DFT results

| crystal | space group | case | theory | remark | result |
|---|---|---|---|---|---|
| orthorhombic BaGeN<sub>2</sub> | Cmce | hole-type charge carriers | HSE06 + spin-orbit coupling | - | Seebeck coefficient at 600 K (doping 1e+18 per cm³) 690 μV/K; Seebeck coefficient at 600 K (doping 1e+19 per cm³) 492 μV/K; Seebeck coefficient at 600 K (doping 1e+20 per cm³) 300 μV/K; Seebeck coefficient at 600 K (doping 1e+21 per cm³) 148 μV/K |
| V6Ge2P | P-62m | - | r2SCAN | - | magnetisation 0.13 T; spin polarisation at Fermi level -14 % |
| orthorhombic Hf<sub>4</sub>ZrN<sub>6</sub> | Cmcm | - | r2SCAN | - | density 11.26 g/cm³; energy above competing phases 24 meV/atom; cohesive energy 7.33 eV/atom; states at Fermi level 0.23 per eV per atom |
| Ga2TeSe4 | I4/m | - | HSEsol | - | energy of formation -0.51 eV per atom |
| rhombohedral Y<sub>2</sub>(CN<sub>2</sub>)<sub>3</sub> | R-3c | Cu interstitial (Cu<sub>i</sub>), defect formation energy minimized over growth conditions | r²SCAN with HSE06 band edges | further charges may be stable | formation energy with Fermi level at valence band top (charge +2) -1.29 eV; formation energy with Fermi level at valence band top (charge +1) -0.99 eV; formation energy with Fermi level at valence band top (charge 0) 3.09 eV; formation energy with Fermi level at valence band top (charge -1) 6.52 eV |
| trigonal Sr<sub>2</sub>LuS<sub>3</sub> | P-3m1 | - | r2SCAN | - | least plasma energy over polarisations 1.70 eV; ratio of the second-greatest to the greatest of the three principal plasma energies 1; share of sunlight that a flat surface absorbs 59 %; transmittance of daylight through a film 10 nm thick 93 %; plasmonic quality −ε1/ε2 at 633 nm 0.00; reflectance at 633 nm 15 % |
| HfS2 | R-3m | - | r²SCAN+rVV10 | - | percent change of axes for 1 percent of volume (a) 0.11; percent change of axes for 1 percent of volume (c) 0.78 |
| rhombohedral KIrS<sub>2</sub> | R-3m | - | r2SCAN | - | volume 20.0 Å³ per atom |
| monoclinic PtSe<sub>2</sub>O<sub>5</sub> | C2/c | - | r²SCAN+rVV10 | - | rms displacement at 298 K (Pt, a) 0.093 Å; rms displacement at 298 K (Pt, b) 0.097 Å; rms displacement at 298 K (Pt, c) 0.104 Å; rms displacement at 298 K (Se, a) 0.098 Å; rms displacement at 298 K (Se, b) 0.097 Å; rms displacement at 298 K (Se, c) 0.109 Å |
| tetragonal LuCuOS | P4/nmm | - | r²SCAN shifted to the HSE06 gap | - | calculated onset above band gap 0.04 eV; onset of direct absorption at 10 per μm 3.95 eV; direct absorption at 589 nm 0.00 per μm; efficiency of an ideal solar cell 0.5 μm thick by direct absorption 10.5 % |
| orthorhombic Rb<sub>2</sub>ZrTeS<sub>2</sub> | Cmcm | - | r²SCAN+rVV10 | - | electron density of states mass 1.4 m_e; effective density of conduction states at 300 K 4.3e+19 per cm³; distance to the next conduction band 0.68 eV; hole mass 0.95 m_e; hole density of states mass 1.5 m_e; effective density of valence states at 300 K 4.6e+19 per cm³ |
| tetragonal KCo<sub>2</sub>Ge<sub>2</sub> | I4/mmm | - | r2SCAN | - | volume 19.4 Å³ per atom |